First-principles data

| compound | symmetry | method | mean Bader charge on strontium atoms [e] | mean Bader charge on rhodium atoms [e] | mean Bader charge on aluminum atoms [e] |
|---|---|---|---|---|---|
| SrRh3Al2 | P6/mmm, no. 191 | r2SCAN | 1.38 | -1.65 | 1.79 |